Simulation summary

| compound | symmetry | theory | remark | result |
|---|---|---|---|---|
| La1 Ni1 P2 Pd1 | I-4m2 | HSE06 | - | conventional cell volume 163.2 Å³; number of atoms in the cell 10 |
| AgGa2PTe2 | I-4m2 | r2SCAN | - | conventional cell volume (12 atoms) 322.0 Å³; volume per atom 26.83 Å³ |
| O3 Pd1 Sr2 | Immm | r²SCAN+rVV10 | - | cell volume (Z = 2) 178.7 Å³ |
| Be1 O16 S4 Sc2 | P-4 | r2SCAN | - | volume of the unit cell (Z = 1) 335.8 Å³; volume per atom 14.60 Å³ |
| SnGe4S2Te3 | Cm | PBEsol | - | unit cell volume 487.1 Å³; number of atoms in the cell 20 |
| ScAgSe2 | R3m | PBEsol | - | conventional cell volume (hexagonal axes) 275.0 Å³; number of atoms in the cell 12; volume per atom 22.92 Å³ |
| Al5 As1 N4 | Imm2 | r2SCAN | - | unit cell volume (Z = 2) 242.6 Å³; volume per atom 12.13 Å³ |
| Ba1 Cl3 Cs1 | P4/mbm | HSE06 | - | unit cell volume (Z = 2) 407.1 Å³ |
| hcp Al | P63/mmc | WC | - | volume of the conventional unit cell 32.88 Å³; number of atoms in the cell 2 |
| HgZnS2 | P3m1 | optB88-vdW | - | cell volume V 91.72 Å³; number of atoms in the cell 4 |
| HgTeSe2 | C2/m | r²SCAN+rVV10 | - | unit cell volume (Z = 2) 219.1 Å³; volume per atom 27.39 Å³ |
| Bi1 O4 Sb1 | Cmmm | SCAN | - | unit cell volume 170.3 Å³; number of atoms in the cell 12 |
| Ga1 Mn1 V1 | I4mm | PBEsol | - | cell volume V (6 atoms) 73.92 Å³ |
| NiAs-type TiTe | - | PBE | - | unit cell volume 84.98 Å³; number of atoms in the cell 4 |
| Au1 Bi1 | P21/m | WC | - | unit cell volume 96.95 Å³; number of formula units Z 2 |
| Mg3NiSb | P2 | r²SCAN+rVV10 | - | cell volume V 1539 Å³; number of formula units Z 14 |
| Ba1 Ca2 Ge3 O9 | P-1 | r2SCAN | - | cell volume V (30 atoms) 429.0 Å³ |
| Au1 Sr1 Zn3 | I4mm | PET-OMat-S (machine-learned potential) | - | unit-cell volume (Z = 2) 214.6 Å³; volume per atom 21.46 Å³ |
| ZrO2 | P42/nmc | PET-OMat-S (machine-learned potential) | - | volume of the conventional unit cell (Z = 2) 69.35 Å³; volume per atom 11.56 Å³ |
| S1 Se5 Zr3 | P3m1 | GFN1-xTB (tight binding) | doubtful: it relaxed to a cell whose proportions differ from the given one's by over 8% | cell volume V 215.8 Å³; number of atoms in the cell 9; volume per atom 23.98 Å³ |
| Al5 K1 Sb4 Te2 | I-4m2 | r²SCAN+rVV10 | - | unit cell volume 732.5 Å³; number of atoms in the cell 24; volume per atom 30.52 Å³ |
| Be2 O3 Ra1 | R3 | r²SCAN+rVV10 | - | cell volume (hexagonal axes) 691.7 Å³; number of formula units Z 9 |
| Au4 Pd3 Y1 | I4/mmm | r2SCAN | - | unit cell volume 279.4 Å³; number of atoms in the cell 16 |
| Au4 Ca2 Ga1 Ge3 | P-4m2 | PET-OMat-S (machine-learned potential) | - | conventional cell volume (10 atoms) 211.4 Å³; volume per atom 21.14 Å³ |